{"formula": "trigonal TaW₃S₇Te", "sg": "No. 156", "xc": "rev-vdW-DF2", "volume of the conventional unit cell [Å³]": 229.5, "number of formula units Z": 1}
{"formula": "orthorhombic Fe₂Ni", "sg": "No. 63", "xc": "MEAM (force field)", "remark": "doubtful: it relaxed to a cell whose proportions differ from the given one's by over 8%", "volume of the conventional unit cell [Å³]": 139.7, "number of atoms in the cell": 12}